compound; symmetry; functional; remark; result
Au1 Ca3 Pd1; P21/c; r2SCAN meta-GGA; -; magnetic moment per formula unit 0.00 μB
Hf1 Sn1 Y1; P4/nmm; r2SCAN meta-GGA; the magnetic order is undecided; magnetic moment per formula unit 0.07 μB
Bi2 F7 Rb1; Cmm2; r2SCAN meta-GGA; -; net magnetic moment 0.00 μB per formula unit
Fe1 Ni2 O8 P2; P21/c; PBE+U; -; magnetic moment 0.00 μB per formula unit
Mg1 Te1; P6422; r2SCAN+rVV10; -; total spin moment 0.00 μB/formula unit
B1 Cu2 S4 Y1; I-42m; HSE06 hybrid DFT; -; magnetic moment 0.00 μB per formula unit
Co2 Ni2 Pd1 Pt3; P4mm; DFT (PBE); another spin order may be lower; total spin moment per formula unit 6.53 μB
FrMnBr2Cl; Cmcm; optB86b-vdW+U; not the ground state; magnetic moment per formula unit 5.0 μB
KSr2GaTe4; I-42m; HSE06 hybrid DFT; -; total magnetic moment 0.00 μB/formula unit
CuCdCl3; R-3c; r2SCAN+rVV10; -; magnetic moment 0.00 μB per formula unit
Sc4 Se4 Te1; I4/m; r2SCAN meta-GGA; -; net magnetic moment 0.00 μB/formula unit
EuPd2Sn2; P4/nmm; WC; other calculations of this phase find no net moment; magnetic moment per formula unit 6.90 μB
Cl3 Tc1; R-3m; r2SCAN+rVV10; -; magnetic moment 0.00 μB per formula unit
TiV2C; P4/nmm; r2SCAN meta-GGA; -; magnetic moment 0.00 μB/formula unit
Na2FeU2(C2O4)6·4H2O; P-1; r2SCAN+U; -; net magnetic moment per formula unit 8.00 μB
Ir2GeSi; P21/c; r2SCAN meta-GGA; -; net magnetic moment 0.00 μB/formula unit
Co2 Fe1 Pd5; I4/mmm; DFT-LDA; another spin order may be lower; total magnetic moment 8.51 μB per formula unit
Nb1 O6 Sr2 V1; I4/m; r2SCAN+U; -; net magnetic moment 0.00 μB/formula unit
Br1 Cu6 Ir1 O8; Fm-3m; r2SCAN meta-GGA; -; net magnetic moment 0.00 μB per formula unit
Be7 O6 S1; P63; r2SCAN+rVV10; -; total spin moment 0.00 μB per formula unit
Ir2 Ni5 Zn1; P4/mmm; r2SCAN meta-GGA; -; net moment 5.06 μB per formula unit
CaNi4O8; R-3m; r2SCAN+U; the magnetic order is undecided; total magnetic moment 0.00 μB per formula unit
CuC6N5H4; P-1; r2SCAN+rVV10; -; total magnetic moment 0.00 μB per formula unit
Ba3 Cu1 O9 Sb2; Cmc21; r2SCAN meta-GGA; -; magnetic moment 0.00 μB per formula unit